Simulation summary

Compound & Symmetry & Method & Remark & net spin moment [Bohr magnetons per atom] \\
\hline
AgTiSc2N & P4/mmm & r²SCAN & - & 0.00 \\
La4GeBi & P21/m & r²SCAN & - & 0.00 \\
TiCaBaF7 & P21/c & r2SCAN+U & the magnetic order is undecided & 0.10 \\
Ir6Sr4O19 & I23 & r²SCAN & - & 0.00 \\
CrAgI4 & C2/m & r2SCAN+U+rVV10 & - & 0.50 \\
Ca6AlCr3Si6O24 & C2/c & r2SCAN+U & - & 0.07 \\
CaIrBr6 & C2/m & r2SCAN+rVV10 & - & 0.12 \\
WYBa2O6 & C2/m & r2SCAN+U & - & 0.00 \\